Simulation summary

CuP<sub>10</sub> (P-1), electrons
functional: HSE06 + SOC
(PF/τ)_max (300 K): 12 ×10¹⁰ W/(m K² s)
(PF/τ)_max (600 K): 20 ×10¹⁰ W/(m K² s)
(PF/τ)_max (900 K): 24 ×10¹⁰ W/(m K² s)

Ag<sub>9</sub>GaS<sub>6</sub> (P1), electrons
functional: HSE06 + SOC
(PF/τ)_max (300 K): 1.5 ×10¹⁰ W/(m K² s)
(PF/τ)_max (600 K): 4.2 ×10¹⁰ W/(m K² s)
(PF/τ)_max (900 K): 7.5 ×10¹⁰ W/(m K² s)

IrPTe (Pbca), electrons
functional: r2SCAN + SOC
remark: The undoped crystal's own electrons and holes change the coefficient by 10 μV/K or more up to 10¹⁸ per cm³ at 900 K, and the second set's often at heavier doping and lower temperature too. Those values hang on the gap, and on giving electrons and holes the same relaxation time. r2SCAN usually makes a gap too narrow. HSE06 gives these bands a gap of 1.54 eV
(PF/τ)_max (300 K): 7.1 ×10¹⁰ W/(m K² s)
(PF/τ)_max (600 K): 20 ×10¹⁰ W/(m K² s)
(PF/τ)_max (900 K): 35 ×10¹⁰ W/(m K² s)

double perovskite O<sub>6</sub>Sr<sub>2</sub>TaY, electrons
functional: HSE06 + SOC
(PF/τ)_max (300 K): 16 ×10¹⁰ W/(m K² s)
(PF/τ)_max (600 K): 43 ×10¹⁰ W/(m K² s)
(PF/τ)_max (900 K): 67 ×10¹⁰ W/(m K² s)

MgSeO<sub>3</sub>·2H<sub>2</sub>O (P2<sub>1</sub>/c), holes
functional: r2SCAN + SOC
remark: The holes are so heavy that they may hop rather than move in bands, which the calculation assumes
(PF/τ)_max (300 K): 5.7 ×10¹⁰ W/(m K² s)

F<sub>9</sub>Ga<sub>2</sub>In (P321), holes
functional: r2SCAN + SOC
remark: The holes are so heavy that they may hop rather than move in bands, which the calculation assumes
(PF/τ)_max (300 K): 12 ×10¹⁰ W/(m K² s)
(PF/τ)_max (600 K): 12 ×10¹⁰ W/(m K² s)
(PF/τ)_max (900 K): 11 ×10¹⁰ W/(m K² s)

S<sub>2</sub>Se<sub>2</sub>SiSr<sub>2</sub> (P2<sub>1</sub>/m), electrons
functional: r2SCAN + SOC
(PF/τ)_max (300 K): 7.3 ×10¹⁰ W/(m K² s)
(PF/τ)_max (600 K): 21 ×10¹⁰ W/(m K² s)
(PF/τ)_max (900 K): 36 ×10¹⁰ W/(m K² s)

α-BeO<sub>4</sub>S, electrons
functional: r2SCAN + SOC
(PF/τ)_max (300 K): 3.2 ×10¹⁰ W/(m K² s)
(PF/τ)_max (600 K): 8.9 ×10¹⁰ W/(m K² s)
(PF/τ)_max (900 K): 16 ×10¹⁰ W/(m K² s)

Ba<sub>2</sub>O<sub>8</sub>Ti<sub>3</sub> (C2/m), electrons
functional: r2SCAN + SOC
(PF/τ)_max (300 K): 13 ×10¹⁰ W/(m K² s)
(PF/τ)_max (600 K): 21 ×10¹⁰ W/(m K² s)
(PF/τ)_max (900 K): 25 ×10¹⁰ W/(m K² s)

OSeTe (P2<sub>1</sub>/m), holes
functional: r2SCAN + SOC
(PF/τ)_max (300 K): 7.2 ×10¹⁰ W/(m K² s)
(PF/τ)_max (600 K): 25 ×10¹⁰ W/(m K² s)
(PF/τ)_max (900 K): 47 ×10¹⁰ W/(m K² s)

SSe (C2), electrons
functional: HSE06 + SOC
peak τ-scaled power factor σS²/τ at 300 K under the constraint abs(S) ≥ 100 μV K⁻¹: 13 ×10¹⁰ W/(m K² s)

calcite CCaO<sub>3</sub>, electrons
functional: r2SCAN + SOC
(PF/τ)_max (300 K): 25 ×10¹⁰ W/(m K² s)
(PF/τ)_max (600 K): 46 ×10¹⁰ W/(m K² s)
(PF/τ)_max (900 K): 53 ×10¹⁰ W/(m K² s)